{"compound": "Ta2Ru3Sn2", "space_group": "R3m", "method": "r2SCAN", "distance to the convex hull [meV/atom]": 0.0, "cohesive energy per atom [eV atom⁻¹]": 6.29, "density [g/cm³]": 12.28, "formation energy per atom including spin-orbit coupling [eV atom⁻¹]": -0.390}
{"compound": "BiCrSbO6", "space_group": "P4_2nm", "method": "r2SCAN+U", "distance to the convex hull [meV/atom]": 121, "density [g/cm³]": 7.23, "formation energy per atom including spin-orbit coupling [eV atom⁻¹]": -1.588}
{"compound": "ordered Rb0.8Na0.2At", "space_group": "R-3m", "method": "r2SCAN+rVV10", "distance to the convex hull [meV/atom]": 12, "density [g/cm³]": 4.84, "formation energy per atom including spin-orbit coupling [eV atom⁻¹]": -1.340}
{"compound": "MgCoIO6", "space_group": "P312", "method": "r2SCAN", "distance to the convex hull [meV/atom]": 0.0, "cohesive energy per atom [eV atom⁻¹]": 3.99, "density [g/cm³]": 5.37, "formation energy per atom including spin-orbit coupling [eV atom⁻¹]": -1.231}
{"compound": "AgHgNiF6", "space_group": "C2/c", "method": "r2SCAN+U", "distance to the convex hull [meV/atom]": 55, "density [g/cm³]": 6.40, "formation energy per atom including spin-orbit coupling [eV atom⁻¹]": -1.704}
{"compound": "ordered Hg0.25Cd0.75Cl2", "space_group": "R-3m", "method": "r2SCAN+rVV10", "distance to the convex hull [meV/atom]": 8, "cohesive energy per atom [eV atom⁻¹]": 2.54, "density [g/cm³]": 4.57, "formation energy per atom including spin-orbit coupling [eV atom⁻¹]": -1.270}
{"compound": "K2FeMo2O8·2H2O", "space_group": "P-1", "method": "r2SCAN+U", "distance to the convex hull [meV/atom]": 0.0, "density [g/cm³]": 3.21}
{"compound": "Cs2NbOF5", "space_group": "I4mm", "method": "r2SCAN", "distance to the convex hull [meV/atom]": 7, "cohesive energy per atom [eV atom⁻¹]": 4.93, "density [g/cm³]": 4.01}